DFT results

Within r2SCAN, Ba5 C6 Y1 [C2/m] is found to have a unit cell volume (24 atoms) of 568.5 Å³.
LaAgZn2 [Fm-3m] was studied in LDA, where its volume of the unit cell equals 307.7 Å³ and its number of atoms in the cell equals 16.
Ga1 N1 Sr1 Zn1 [P4/nmm] was studied in r2SCAN, where its cell volume (8 atoms) equals 145.4 Å³ and its volume per atom equals 18.18 Å³.
Within PET-OMat-S (machine-learned potential), C5 Ti3 W2 [R3̄m] is found to have a volume of the conventional unit cell (hexagonal axes) of 309.7 Å³ and a number of formula units Z of 3.
LaYNi2 [Pm] was studied in HSEsol, where its cell volume equals 82.08 Å³, its number of formula units Z equals 1 and its volume per atom equals 20.52 Å³.
RuCoSi2 [P21] was studied in PBE, where its conventional cell volume (Z = 2) equals 97.97 Å³.
Within rev-vdW-DF2, Sb5 Te2 [I4/mmm] is found to have a cell volume V of 423.0 Å³ and a number of atoms in the cell of 14.
La1 S4 V1 [P1̄] was studied in r2SCAN+rVV10, where its unit cell volume (24 atoms) equals 484.1 Å³.
Within vdW-DF3-opt2, Sr2PbO4 [I4/mmm] is found to have a volume of the conventional unit cell of 226.6 Å³ and a number of formula units Z of 2.
In24 O56 Pa1 V7 [Fmm2] was studied in r2SCAN, where its cell volume (352 atoms) equals 4294 Å³.
Ag2 In2 Se1 Te3 [Pc] was studied in r2SCAN, where its unit-cell volume equals 520.3 Å³, its number of atoms in the cell equals 16 and its volume per atom equals 32.52 Å³.
Ag3 Pt1 [P6₃/mmc] was studied in PBEsol, where its volume of the conventional unit cell (8 atoms) equals 129.2 Å³ and its volume per atom equals 16.15 Å³.
Within r2SCAN, Al1 Bi1 O6 W1 [P2₁/c] is found to have a unit cell volume (36 atoms) of 433.4 Å³.
Ge4SSe7 [P3m1] was studied in rev-vdW-DF2, where its unit-cell volume equals 270.9 Å³, its number of formula units Z equals 1 and its volume per atom equals 22.58 Å³.
Within PBEsol, Au2 Br1 Cs3 [P4/mmm] is found to have a cell volume (Z = 1) of 221.5 Å³.
Within SevenNet-0 (machine-learned potential), Al4 Ge1 S10 Zr1 [Amm2] is found to have a volume of the conventional unit cell of 680.9 Å³ and a number of formula units Z of 2.